| compound | space group | method | volume of the unit cell (Z = 2) [Å³] |
|---|---|---|---|
| BeCu2SiTe4 | No. 82 | r²SCAN | 401.0 |